formula  space group  theory  result
LiBaZr2F11  I4/m  r2SCAN  mean phonon frequency (Li) 342 cm-1; mean phonon frequency (Ba) 86 cm-1; mean phonon frequency (Zr) 250 cm-1; mean phonon frequency (F) 305 cm-1
NaAg3HfSe4  P-43m  r2SCAN+rVV10  mean phonon frequency (Na) 136 cm-1; mean phonon frequency (Ag) 81 cm-1; mean phonon frequency (Hf) 136 cm-1; mean phonon frequency (Se) 148 cm-1